DFT results

When BaGeAs in P-6m2 is calculated with PBEsol, the unit cell volume (Z = 1) is 83.63 Å³.
We ran optB86b-vdW on manganese disulfide in R3̄m, rhombohedral and found that its unit cell volume (hexagonal axes) is 160.0 Å³ and its number of atoms in the cell is 9.